First-principles data

* GaNi9 (space group Amm2, orthorhombic): PBE density 8.91 g/cm³, energy above competing phases 33 meV/atom, cohesive energy 4.62 eV/atom, states at Fermi level 2.07 per eV per atom
* VRuN (space group P4/nmm): PET-OMAD-S (machine-learned potential) volume 10 Å³ per atom